First-principles data

| Crystal | Symmetry | Theory | Result |
|---|---|---|---|
| orthorhombic Ca2MnO4 (dicalcium manganate) | No. 55 | r2SCAN+U | mean-field critical temperature 76 K; paramagnetic Curie temperature θp 71 K; magnon bandwidth 26 meV; smallest spin wave velocity 0.31 km s⁻¹ |
| tetragonal Ti2MnPtC | No. 123 | DFT-r2SCAN | mean-field critical temperature 772 K |
| cubic V6FeIn | No. 200 | DFT-r2SCAN | mean-field critical temperature 449 K; paramagnetic Curie temperature θp -827 K; magnon bandwidth 195 meV |
| orthorhombic SrCu2O3 | No. 65 | DFT-r2SCAN | mean-field critical temperature 479 K; paramagnetic Curie temperature θp -316 K |